Simulation summary

Within DFT (PBEsol), Hf₂SiSn (P2₁/m) is found to have a conventional cell volume of 154.3 Å³ and a number of formula units Z of 2. MgCd2Sn2Te5 (I-4m2) was studied in DFT (PBEsol), where its unit cell volume (20 atoms) equals 752.7 Å³. VZrCSi (P3̄m1) was studied in DFT (r2SCAN), where its unit cell volume equals 109.6 Å³ and its number of atoms in the cell equals 8. Within DFT (r2SCAN), BaYCuTe3 (Cmcm) is found to have a volume of the unit cell (Z = 4) of 758.2 Å³. Within r2SCAN+rVV10, HgNa₄As₂ (I2₁2₁2₁) is found to have a cell volume of 640.1 Å³ and a number of formula units Z of 4. Within DFT (r2SCAN), Zn₃Sr₄Si₅ (P6̄m2) is found to have a cell volume V (12 atoms) of 283.7 Å³. Within r2SCAN+rVV10, PbGe2SeTe2 (P3m1) is found to have a unit-cell volume of 167.7 Å³, a number of atoms in the cell of 6 and a volume per atom of 27.94 Å³. Within DFT (r2SCAN), TaLuBa₂O₆ (Fm3̄m) is found to have a volume of the unit cell (Z = 4) of 592.4 Å³.